DFT results

compound  space group  system  method  result
YPd5Sb  P4/mmm, no. 123  -  r2SCAN  elastic constant (C11) 181 GPa; elastic constant (C12) 107 GPa; elastic constant (C13) 115 GPa; elastic constant (C33) 185 GPa; elastic constant (C44) 61.6 GPa; elastic constant (C66) 45.9 GPa
MgNi3CoO6  C2  -  r2SCAN+U  energy of formation -1.4 eV/atom
Ba2Al3O6F  P-1, no. 2  -  r2SCAN  energy above hull 2 meV/atom; cohesive energy 6.16 eV/atom; density 4.27 g/cm³
CoNi3Ag2  P2/m, no. 10  in the CoNi3Cu2 lattice  r2SCAN  net moment 0.6 μB/atom